Simulation summary

When monoclinic K1 O4 Rb1 Ru1 [P21/m, No. 11] is calculated with r2SCAN, the volume of the unit cell is 286.4 Å³ and the number of atoms in the cell is 14.
When tetragonal Ge16 Lu1 P32 Zn15 [I-4, No. 82] is calculated with r2SCAN, the volume of the unit cell is 2589 Å³ and the number of atoms in the cell is 128.
When trigonal N3 Nb1 Ta1 V1 [P3m1, No. 156] is calculated with PET-OMat-S (machine-learned potential), the volume of the unit cell (6 atoms) is 61.66 Å³.
We ran PET-OMat-S (machine-learned potential) on orthorhombic Ru5 Ta1 [Cmmm, No. 65] and found that its volume of the unit cell (12 atoms) is 174.5 Å³.